r2SCAN+SOC run on Hf3CoNi2 (space group P4/mmm) finished: Co orbital moment for magnetization along the c axis = 0.062 μ_B, Ni orbital moment for magnetization along the c axis = 0.004 μ_B, orbital contribution to the Co magnetic moment with spins oriented along the a axis = 0.065 μ_B
r2SCAN+SOC run on CrIr6Mo (space group P-6m2) finished: Cr orbital moment for magnetization along the c axis = 0.086 μ_B, orbital contribution to the Cr magnetic moment with spins oriented along the a axis = 0.118 μ_B
r2SCAN+SOC run on CrSe4TiV (space group Cm) finished: orbital moment of Cr with magnetisation in the [0.34 0 1] direction = 0.003 μ_B, orbital moment of Ti with magnetisation in the [0.34 0 1] direction = -0.014 μ_B, orbital moment of V with magnetisation in the [0.34 0 1] direction = -0.018 μ_B, orbital magnetic moment of chromium with spins along the b axis = 0.002 μ_B, orbital magnetic moment of titanium with spins along the b axis = -0.016 μ_B, orbital magnetic moment of vanadium with spins along the b axis = -0.015 μ_B
r2SCAN+SOC run on MnRhZn (space group Cm) finished: orbital magnetic moment of rhodium with spins along the b axis = 0.002 μ_B